| Crystal | Symmetry | System | Theory | Remark | Result | lab value |
|---|---|---|---|---|---|---|
| ordered Na0.25Li0.75H | Pm-3m | - | PET-OMAD-S (machine-learned potential) | - | cell volume per atom 9.7 Å³ per atom | - |
| PaN2 | C2/m | - | DFT (r2SCAN) | - | cell volume per atom 13.2 Å³ per atom | - |
| RuPbO3S | Amm2 | - | SevenNet-l3i5 (machine-learned potential) | - | cell volume per atom 15.4 Å³ per atom | - |
| AgCaBr3 | R-3c | temperature: 300 | self-consistent phonons (a learned potential corrected by PBEsol, on DFT's structure as the potential relaxed it when warm) | - | minimum static SCPH frequency in the superlattice at 300 K with a PBEsol-corrected potential -10 1/cm; static frequency of the softest cell-doubling phonon at 300 K (SCPH, PBEsol-corrected potential) -9 1/cm; static frequency of the lowest zone-centre optic mode at 300 K from SCPH using a potential corrected to PBEsol -10 1/cm; degree of anharmonicity σ at 300 K from SCPH, as relaxed with a machine-learning potential corrected to PBEsol 0.52; V(300 K) from SCPH with a PBEsol-corrected MLIP 30.10 Å³ per atom | - |
| CaSnF6 | Fm-3m | - | DFT (r2SCAN) | without LO-TO splitting | highest optical phonon frequency at Γ 629 1/cm | - |
| ScSBr | P42/mmc | - | DFT (r2SCAN) | - | cell volume per atom 25.4 Å³ per atom | - |
| Sn2OF2 | C2/m | - | hybrid DFT (HSE06) | - | calculated min. direct gap 3.28 eV | - |
| PdFe | P63/mmc | (0001)-plane biaxial strain: +2%, cell clamped out of plane | DFT-PBEsol | - | electronic DOS in a window of about ±0.2 eV centered on the Fermi energy 0.842 states/eV per atom; ⟨v_F⟩ 3.483 10⁵ m/s; electron spin polarization in an energy window around E_F -65.21 %; highest spin moment of any atom 2.911 Bohr magnetons; direction-averaged in-plane stress σ_ip (positive for tension) 7.986 GPa | unstrained PdFe (P4/mmm): ordered moment = 2.9 μB (for Fe, neutron diffraction) |